DFT (r2SCAN) predicts that an oxygen vacancy defect in amorphous La40O60 (mean over sites, Fermi level at the valence band's top, against O2 molecules) (remark: the same calculation in HSE06 failed its lab check; a learned potential made the glass) has a formation energy of the defect with charge +2 of -0.05 eV, a formation energy of the defect with charge +1 of 2.75 eV, a formation energy of the defect with charge 0 of 6.07 eV and a formation energy of the defect with charge -2 of 13.24 eV.
DFT (r2SCAN) gives tantalum-site hafnium in amorphous O71.43Ta28.57 (mean over sites, Fermi level at the valence band's top, against hcp Hf and bcc Ta) (remark: the same calculation in HSE06 failed its lab check; a learned potential made the glass) a formation energy of the defect with charge 0 of 0.82 eV, a formation energy of the defect with charge -1 of 1.05 eV and a formation energy of the defect with charge -2 of 4.85 eV.
DFT (r2SCAN) predicts that interstitial N in amorphous Hf2Si2O5N2 (mean over sites, Fermi level at the valence band's top, against N2 molecules) (remark: the same calculation in HSE06 failed its lab check in oxides; a learned potential made the glass) has a formation energy of the defect with charge +1 of 1.00 eV, a formation energy of the defect with charge 0 of 2.22 eV, a formation energy of the defect with charge -1 of 3.75 eV, a formation energy of the defect with charge -2 of 5.69 eV and a formation energy of the defect with charge -3 of 6.99 eV.
DFT (r2SCAN) predicts that silicon-site copper in amorphous Si0.4286N0.5714 (mean over sites, Fermi level at the valence band's top, against fcc Cu and Si) (remark: the same calculation in HSE06 failed its lab check in oxides; a learned potential made the glass) has a formation energy of the defect with charge 0 of 5.96 eV, a formation energy of the defect with charge -1 of 6.38 eV, a formation energy of the defect with charge -2 of 7.61 eV and a formation energy of the defect with charge -3 of 9.97 eV.